First-principles data

| Crystal | Space group | Theory | Result |
|---|---|---|---|
| monoclinic IrBiOS2 | C2/m | r2SCAN+D4 | unit-cell volume 333.2 Å³; number of atoms in the cell 20; volume per atom 16.66 Å³ |
| cubic GaTa3 | Pm-3n | MS-B86bl | unit cell volume (Z = 2) 136.1 Å³ |